First-principles data

At the PBEsol level, B replacing C (B_C) (site 1 of 4) in Si8C7Ge in Amm2 (1/14 substitution) shows a substitution energy of 1.0 eV.